{"formula": "ordered Rb0.25Li0.75CdF3", "sg": "#204", "xc": "r2SCAN shifted to the HSE06 gap", "refractive index at long wavelengths": 1.50, "electronic permittivity": 2.26, "refractive index at 589 nm": 1.51, "Abbe number": 72, "onset of direct absorption at 1 per μm [eV]": 6.75, "calculated onset above band gap [eV]": 1.12}
{"formula": "ZnMoO4", "sg": "P-1", "xc": "r2SCAN+D3", "remark": "D3 may have made this false; of the electrons alone, at long wavelengths", "refractive index": 1.89, "birefringence": 0.0615}
{"formula": "alpha-SnO", "case": "Rh at infinite dilution", "xc": "r2SCAN+rVV10", "remark": "it replaces Sn; with a chemical potential of 0.0 eV for the replaced atom", "heat of solution from its element [eV]": 2.92}
{"formula": "Ni3Al contact on GaN(0001)", "xc": "r2SCAN with HSE06 band edges", "remark": "this method failed its lab check", "electron barrier [eV]": 1.71, "hole barrier [eV]": 1.45}
{"formula": "H1 S2 Sb1", "sg": "#2", "case": "V(Sb)× defect, 32-atom supercell, elemental reference states", "xc": "rVV10", "defect formation energy [eV]": 2.78}
{"formula": "Cr1 O24 P6 V3", "sg": "#146", "xc": "HSE06 hybrid DFT", "calculated band gap [eV]": 1.93}
{"formula": "hexagonal GaS(0001) on top of orthorhombic SiSe2(010)", "xc": "r2SCAN+rVV10", "work of separation [J/m²]": 0.172, "shortest distance across [Å]": 3.66, "interface dipole [eV]": 0.0645}
{"formula": "Cd1 P1 Sb1 Sn1", "sg": "#24", "case": "at a temperature of 300 K", "xc": "r2SCAN+rVV10", "frequency below which heat is carried in 100 nm grains (50%) [cm-1]": 41, "frequency below which heat is carried in 100 nm grains (90%) [cm-1]": 101}
{"formula": "Al5 Rh1 Y1", "sg": "#123", "xc": "PET-OMat-S (machine-learned potential)", "shear modulus (Hill average) [GPa]": 65.66, "Young's modulus (Hill average) [GPa]": 158.8, "elastic constant C11 [GPa]": 188.4, "elastic constant C12 [GPa]": 31.61, "elastic constant C13 [GPa]": 49.72, "elastic constant C33 [GPa]": 181.5}
{"formula": "Ni1 Pt3", "sg": "#194", "case": "P = 8 GPa", "xc": "TASK", "density of states within about 0.2 eV of the Fermi level [states/eV per atom]": 1.553, "spin polarisation near the Fermi level [%]": -52.03, "largest spin moment on one atom [μB]": 0.912}
{"formula": "Ag2 Al1 B1 Se4", "sg": "#82", "xc": "a model fitted to full electron-phonon transport (PBEsol, on bands fitted to HSE06's)", "best power factor with electrons, as a mean over directions, by a model fitted to full matrix elements [μW/(cm K²)]": 7.4}
{"formula": "Ag2 Ca1 F8 Ti1", "sg": "#10", "xc": "r2SCAN meta-GGA", "field gradient Vzz (Ti) [×10²¹ V/m²]": 3.52, "field gradient's asymmetry (Ti)": 0.61, "quadrupole coupling size (Ti) [MHz]": 21.0, "highest NQR line (Ti) [MHz]": 4.33}